zincblende BP was studied in GGA-PBEsol, where its cell volume (Z = 4) equals 92.35 Å³.

Within r²SCAN, Mg2La7N8 (No. 166) is found to have a unit-cell volume (hexagonal axes) of 902.2 Å³ and a number of formula units Z of 3.

Na3AsS4 (No. 31) was studied in GGA-PBEsol, where its conventional cell volume (16 atoms) equals 430.1 Å³.

AgP3O8 (No. 2) was studied in r2SCAN+rVV10, where its unit cell volume equals 299.5 Å³ and its number of atoms in the cell equals 24.

Within GGA-PBE, AlBaNaF6 (No. 216) is found to have a cell volume V of 545.8 Å³ and a number of atoms in the cell of 36.

Within PET-MAD-S 1.6 (machine-learned potential), TiSi5N8 (No. 82) is found to have a volume of the conventional unit cell of 281.6 Å³ and a number of atoms in the cell of 28.

Within r²SCAN, RuCrBa2O6 (No. 186) is found to have a conventional cell volume (20 atoms) of 266.0 Å³.

Re2CsO6 (No. 227) was studied in GGA-PBEsol, where its unit-cell volume equals 1083 Å³ and its number of formula units Z equals 8.

Within HISS, CoNb (No. 62) is found to have a conventional cell volume of 217.8 Å³ and a number of formula units Z of 8.

HfTiMnRh (P4mm) was studied in GGA-PBEsol, where its cell volume V (Z = 1) equals 58.79 Å³.

RuNb3 (No. 71) was studied in GGA-PBEsol, where its cell volume V equals 131.0 Å³ and its number of formula units Z equals 2.

Within MACE-MPA-0 (machine-learned potential), CuFeHf2O6 (R3) is found to have a unit cell volume (hexagonal axes, 30 atoms) of 358.4 Å³.

Within r2SCAN+SOC, AlNb (No. 63) is found to have a volume of the conventional unit cell of 134.8 Å³ and a number of formula units Z of 4.

PtSiS3 (C2/m) was studied in r2SCAN+rVV10, where its volume of the conventional unit cell (20 atoms) equals 417.6 Å³ and its volume per atom equals 20.88 Å³.

epsilon-VO(PO4) (Cc) was studied in r²SCAN, where its cell volume (Z = 4) equals 327.3 Å³.

Within PBE+D3(BJ), α-AlLi3H6 is found to have a conventional cell volume (hexagonal axes, Z = 6) of 496.2 Å³ and a volume per atom of 8.271 Å³.

CoPd3 (No. 194) was studied in EAM (force field), where its cell volume equals 112.2 Å³ and its number of atoms in the cell equals 8.

Within MACE-MPA-0 (machine-learned potential), Si5C3 (No. 156) is found to have a conventional cell volume of 98.35 Å³, a number of atoms in the cell of 8 and a volume per atom of 12.29 Å³.

ZnMg5S2Te4 (No. 8) was studied in GGA-PBEsol, where its cell volume V equals 682.7 Å³ and its number of formula units Z equals 2.

Within SG4, CsBrF6 (No. 166) is found to have a cell volume (hexagonal axes, Z = 3) of 488.2 Å³ and a volume per atom of 20.34 Å³.

Within PET-OMat-S+D3(BJ) (machine-learned potential), AlYN2 (No. 141) is found to have a unit cell volume of 187.1 Å³ and a number of formula units Z of 4.

TiH2P2O8 (No. 14) was studied in r2SCAN+rVV10, where its cell volume V (Z = 4) equals 595.9 Å³.

Within r²SCAN, BPN2F2 (No. 4) is found to have a unit-cell volume of 135.8 Å³, a number of atoms in the cell of 12 and a volume per atom of 11.32 Å³.

Within rVV10, Po3Se4S2 (No. 1) is found to have a volume of the unit cell of 260.3 Å³ and a number of atoms in the cell of 9.

Within GGA-PBEsol, Zn3CaO4 (No. 156) is found to have a unit cell volume of 104.7 Å³ and a number of atoms in the cell of 8.

Al3AgP2Se2 (No. 115) was studied in GGA-PBEsol, where its volume of the conventional unit cell (8 atoms) equals 177.8 Å³.

Within PET-OMat-S (machine-learned potential), Ti2Ni5Pd (I4/mmm) is found to have a volume of the conventional unit cell of 196.8 Å³ and a number of atoms in the cell of 16.

In2Na2S3Te (No. 5) was studied in LDA, where its volume of the conventional unit cell equals 431.1 Å³ and its number of formula units Z equals 2.

D022 Ni3V was studied in rev-vdW-DF2, where its unit cell volume equals 88.08 Å³ and its number of formula units Z equals 2.

Within LDA, Al2B3N4P (No. 8) is found to have a unit cell volume (20 atoms) of 214.3 Å³.

TlAg2Sr (No. 63) was studied in r²SCAN, where its unit cell volume equals 408.3 Å³, its number of atoms in the cell equals 16 and its volume per atom equals 25.52 Å³.

InFeRuNb (No. 216) was studied in GGA-PBEsol, where its unit cell volume equals 237.8 Å³ and its number of atoms in the cell equals 16.